First-principles data

| formula | symmetry | method | result |
|---|---|---|---|
| Sr2Pt3Cu | R-3m | r²SCAN | EFG tensor eigenvalue Vzz for Sr -0.57 ×10²¹ V/m²; (Vxx − Vyy)/Vzz at the Sr site 0.00; magnitude of the Sr quadrupole coupling constant 4.21 MHz; max. NQR freq. (Sr) 0.701 MHz; EFG tensor eigenvalue Vzz for Cu -5.24 ×10²¹ V/m²; (Vxx − Vyy)/Vzz at the Cu site 0.00 |
| K2TlVTe4 | I-42m | r2SCAN+rVV10 | EFG tensor eigenvalue Vzz for V -3.43 ×10²¹ V/m²; (Vxx − Vyy)/Vzz at the V site 0.00; magnitude of the V quadrupole coupling constant 4.31 MHz; max. NQR freq. (V) 0.923 MHz; EFG tensor eigenvalue Vzz for Te 12.6 ×10²¹ V/m²; (Vxx − Vyy)/Vzz at the Te site 0.50 |
| SrPtZnGa | R3m | r²SCAN | EFG tensor eigenvalue Vzz for Sr -7.84 ×10²¹ V/m²; (Vxx − Vyy)/Vzz at the Sr site 0.00; magnitude of the Sr quadrupole coupling constant 57.8 MHz; max. NQR freq. (Sr) 9.64 MHz; EFG tensor eigenvalue Vzz for Zn 8.55 ×10²¹ V/m²; (Vxx − Vyy)/Vzz at the Zn site 0.00 |
| C10H7NO2 | P-1 | r2SCAN+rVV10 | EFG tensor eigenvalue Vzz for N -9.64 ×10²¹ V/m²; (Vxx − Vyy)/Vzz at the N site 0.44; magnitude of the N quadrupole coupling constant 4.76 MHz; max. NQR freq. (N) 4.10 MHz |
| ZnHf(SO4)3 | R3c | r²SCAN | EFG tensor eigenvalue Vzz for Zn 0.22 ×10²¹ V/m²; (Vxx − Vyy)/Vzz at the Zn site 0.00; magnitude of the Zn quadrupole coupling constant 0.643 MHz; max. NQR freq. (Zn) 0.193 MHz; EFG tensor eigenvalue Vzz for Hf 2.08 ×10²¹ V/m²; (Vxx − Vyy)/Vzz at the Hf site 0.00 |
| CdCo(AsO4)(OH) | Pnma | r2SCAN+U | EFG tensor eigenvalue Vzz for H 3.43 ×10²¹ V/m²; (Vxx − Vyy)/Vzz at the H site 0.01; magnitude of the H quadrupole coupling constant 0.237 MHz; max. NQR freq. (H) 0.178 MHz; EFG tensor eigenvalue Vzz for As 4.04 ×10²¹ V/m²; (Vxx − Vyy)/Vzz at the As site 0.47 |
| Ba2SrMg2 | Cmmm | r²SCAN | EFG tensor eigenvalue Vzz for Ba 1.00 ×10²¹ V/m²; (Vxx − Vyy)/Vzz at the Ba site 0.33; magnitude of the Ba quadrupole coupling constant 5.70 MHz; max. NQR freq. (Ba) 2.90 MHz; EFG tensor eigenvalue Vzz for Sr 1.46 ×10²¹ V/m²; (Vxx − Vyy)/Vzz at the Sr site 0.42 |
| Mg5Rh | C2/m | r²SCAN | EFG tensor eigenvalue Vzz for Rh 2.18 ×10²¹ V/m²; (Vxx − Vyy)/Vzz at the Rh site 0.67 |
| Y2ScCuAl3Ge2 | Amm2 | r²SCAN | EFG tensor eigenvalue Vzz for Y 1.76 ×10²¹ V/m²; (Vxx − Vyy)/Vzz at the Y site 0.07; EFG tensor eigenvalue Vzz for Sc 0.79 ×10²¹ V/m²; (Vxx − Vyy)/Vzz at the Sc site 0.04; magnitude of the Sc quadrupole coupling constant 4.19 MHz; max. NQR freq. (Sc) 0.898 MHz |
| Cs2Bi2US6 | C2/m | r2SCAN+rVV10 | EFG tensor eigenvalue Vzz for Cs -12.3 ×10²¹ V/m²; (Vxx − Vyy)/Vzz at the Cs site 0.15; magnitude of the Cs quadrupole coupling constant 1.02 MHz; max. NQR freq. (Cs) 0.217 MHz; EFG tensor eigenvalue Vzz for Bi -4.13 ×10²¹ V/m²; (Vxx − Vyy)/Vzz at the Bi site 0.72 |
| NdRh2B2C | I4/mmm | r²SCAN | EFG tensor eigenvalue Vzz for C -2.77 ×10²¹ V/m²; (Vxx − Vyy)/Vzz at the C site 0.00 |
| K2Al2O3F2 | C2/m | r²SCAN | EFG tensor eigenvalue Vzz for Al 2.58 ×10²¹ V/m²; (Vxx − Vyy)/Vzz at the Al site 0.19; magnitude of the Al quadrupole coupling constant 9.13 MHz; max. NQR freq. (Al) 2.72 MHz; EFG tensor eigenvalue Vzz for F 5.17 ×10²¹ V/m²; (Vxx − Vyy)/Vzz at the F site 0.06 |